Calculated properties

Q: What does GGA-PBEsol give for tetragonal ordered CdSe0.25Te0.75 (space group P-4m2) (remark: doubtful)?
A: The unit cell volume is 261.2 Å³ and the number of atoms in the cell is 8.

Task: estimate the r2SCAN meta-GGA result for cubic NaLuRuH6 (space group F-43m).
Answer: unit cell volume (Z = 4) 326.2 Å³

Task: estimate the HSE06 hybrid DFT result for RhCu11 (space group C2/m).
Answer: unit-cell volume (Z = 2) 291.4 Å³

Task: estimate the r2SCAN meta-GGA result for MgSc8(SH)6Se2S8 (space group C2).
Answer: cell volume V 1259 Å³ and number of atoms in the cell 62

Q: What does PET-OMat-S (machine-learned potential) give for tetragonal Pt5Li (space group P4/mmm)?
A: The unit cell volume (Z = 1) is 90.38 Å³ and the volume per atom is 15.06 Å³.

Q: What does r2SCAN meta-GGA give for monoclinic La2CuPtO6 (space group C2/m)?
A: The volume of the unit cell (20 atoms) is 252.2 Å³ and the volume per atom is 12.61 Å³.

Task: estimate the GFN1-xTB (tight binding) result for B8 beryllium selenide.
Answer: unit cell volume 60.55 Å³ and number of atoms in the cell 4

Task: estimate the r2SCAN meta-GGA result for monoclinic Ca2Au2GaAl3 (space group Cm).
Answer: cell volume V 317.8 Å³ and number of atoms in the cell 16

Q: What does r2SCAN+U give for rhombohedral Na2TlFeF6 (space group R3)?
A: The volume of the unit cell (hexagonal axes, 30 atoms) is 451.8 Å³ and the volume per atom is 15.06 Å³.

Q: What does GGA-PBEsol give for LaLiAuAg (space group R3m)?
A: The unit cell volume (hexagonal axes, Z = 3) is 259.0 Å³ and the volume per atom is 21.58 Å³.

Task: estimate the GGA-PBEsol result for Na3AgH4O4 (space group Cm).
Answer: volume of the conventional unit cell (Z = 2) 248.7 Å³

Q: What does r2SCAN+rVV10 give for Hg2Cr2TiS6 (space group C2/m)?
A: The cell volume V (Z = 2) is 463.8 Å³.

Q: What does r2SCAN+rVV10 give for 2H-VS2 (space group P63/mmc)?
A: The unit-cell volume (Z = 2) is 105.5 Å³.

Q: What does TPSS give for CuAu-type In0.5Ga0.5As?
A: The volume of the unit cell is 104.7 Å³ and the number of atoms in the cell is 4.

Q: What does r2SCAN meta-GGA give for tetragonal AgAuCuPSe4 (space group I-4)?
A: The unit cell volume is 370.2 Å³ and the number of formula units Z is 2.

Task: estimate the GGA-PBEsol result for hexagonal La2Cu (space group P63/mmc).
Answer: cell volume 177.8 Å³ and number of atoms in the cell 6